DFT results

crystal & symmetry & case & functional & remark & result & measured \\
\hline
Ca(SH)I & P6$_{3}$mc, hexagonal & - & r2SCAN+rVV10 & - & atomic volume 26.9 Å³ per atom & - \\
HfGa7 & Fm-3m & - & r2SCAN & - & bare Drude plasma energy 7.05 eV; lowest plasmon energy ħω_pl 14.37 eV; plasmonic FOM (−Re ε/Im ε) at 633 nm 1.4; total solar absorptance of an opaque surface 18 %; luminous transmittance T$_{lum}$ for a 10 nm thin film 13 %; avg. Im ε$_{inter}$ for λ from 800 to 2500 nm 99 & - \\
CsNiCl3-type CsCdBr$_{3}$ & - & - & HSE06 & - & cell parameter a 7.843 angstrom; lattice constant c 6.853 angstrom & a = 7.681, c = 6.726 Å (hexagonal) \\
Ti3Ni4Ge2Si2 & Immm & - & r2SCAN & - & L* 78; a* (CIELAB colour) 1; b* (CIELAB color) 6; colour coordinate C* (CIELAB) 6 & - \\
MnTi$_{3}$Te$_{6}$ & R$\bar{3}$, rhombohedral & - & r2SCAN & - & Te 5p PDOS per atom integrated over occupied states 4.5; DOS-weighted average of E − E$_{F}$ over occupied Te 5p states -3.12 eV & - \\
Ca$_{2}$IrAuIn$_{4}$ & Pm, monoclinic & - & PET-OMat-S (machine-learned potential) & - & atomic volume 23.7 Å³ per atom & - \\
MnCr$_{2}$GeSe$_{6}$ & R3, rhombohedral & - & r2SCAN & - & elastic constant C$_{15}$ 1.5 GPa & - \\
LaRhSi & P2$_{1}$3, cubic & Sn-on-Si substitution, 1 in 8 & r2SCAN+SOC & - & D(E) averaged from about 0.4 eV below to about 0.4 eV above E$_{F}$ 0.423 states/eV per atom & - \\
La$_{4}$AgAl & P4/mmm, tetragonal & - & r2SCAN & metallic, and in good metals electrons carry most of the heat & B/G 1.75; longitudinal sound velocity 3.23 km/s; shear sound velocity 1.84 km/s; mean sound speed 2.04 km/s; Debye temperature 193 K; κ$_{min}$ 0.39 W/(m K) & - \\
LaHgSbO & P4/nmm & - & LDA & - & D(E) averaged from about 0.2 eV below to about 0.2 eV above E$_{F}$ 0.098 states/eV per atom & - \\
Ba$_{4}$CaMn$_{2}$MoO$_{12}$ & R3m, rhombohedral & - & r2SCAN+U & - & in-plane (ab) hole effective mass 4.4 m0 & - \\
ZrTaOs & P4/nmm, tetragonal & - & r2SCAN & - & density ρ 14.30 g/cm³; ΔE vs. competing phases 72 meV/atom; atomization energy per atom 7.65 eV per atom; total density of states (TDOS) at E$_{F}$ 0.40 per eV per atom & - \\
NbCuGeSi & P4/nmm & - & r2SCAN & - & Nb 4d PDOS per atom integrated over occupied states 4.6; DOS-weighted average of E − E$_{F}$ over occupied Nb 4d states -2.94 eV; Cu 3d PDOS per atom integrated over occupied states 9.7; DOS-weighted average of E − E$_{F}$ over occupied Cu 3d states -4.18 eV; Ge 4s PDOS per atom integrated over occupied states 1.3; DOS-weighted average of E − E$_{F}$ over occupied Ge 4s states -9.56 eV & - \\
TaW$_{2}$Si$_{6}$ & C222, orthorhombic & - & r2SCAN & - & average Bader charge of Ta 0.90 e; average Bader charge of W 0.19 e; average Bader charge of Si -0.21 e & - \\
Gd$_{2}$AsO$_{5}$ & P$\bar{1}$, triclinic & - & HSE06 & - & calculated band gap E$_{g}$ 4.18 eV & - \\
BaGaH$_{5}$ & P2$_{1}$, monoclinic & - & r2SCAN & - & hull distance 0.0 meV/atom; atomization energy per atom 2.70 eV per atom; density ρ 3.59 g/cm³ & - \\
(001)-oriented Sr$_{2}$TaO$_{4}$ surface & I4/mmm, tetragonal & - & r2SCAN & - & γ$_{surf}$ 0.36 J/m^2 & - \\
AgCu(SeO$_{4}$)$_{2}$ & P$\bar{1}$, triclinic & - & r2SCAN & - & density of states effective mass for electrons 5.3 m0; N$_{c}$ at 300 K 3.1e+20 cm⁻³; separation between the lowest conduction band and the next one of the same spin 0.04 eV; effective mass of holes 4.1 m0; valence-band density-of-states effective mass 4.4 m0; effective density of states for holes at T = 300 K 2.3e+20 cm⁻³ & - \\
In$_{2}$GaP$_{2}$Sb & P3m1, trigonal & - & HSE06 & - & lowest zone-center optical phonon frequency (negative if imaginary) 40.08 cm^-1 & - \\
Pt7InBi2P2 & I4/mmm & - & r2SCAN & - & modulus of rigidity (G) 53.3 GPa; modulus of elasticity in tension 143 GPa; transverse contraction ratio 0.34; density ρ 14.2 g/cm³; B 150 GPa; universal anisotropy index (5G_V/G$_{R}$ + K$_{V}$/K$_{R}$ − 6) 0.88 & - \\
BaGeTeO6 & P-6c2 & Er on Ba's site & r2SCAN with HSE06 band edges & - & number of unpaired spins in the +1 charge state (4f electrons not counted) 0.00; number of unpaired spins in the 0 charge state (4f electrons not counted) 1; number of unpaired spins in the -1 charge state (4f electrons not counted) 0.00 & - \\
RbSr$_{2}$O$_{6}$At & R$\bar{3}$, rhombohedral & - & PBEsol & - & bulk modulus B 51 GPa & - \\
NbCo$_{3}$Si$_{4}$ & R3, rhombohedral & - & r2SCAN & - & formation energy -0.24 eV per atom & - \\
In$_{6}$PoO$_{12}$ & R$\bar{3}$, rhombohedral & - & r2SCAN & - & VB1–VB2 splitting 0.00 eV & - \\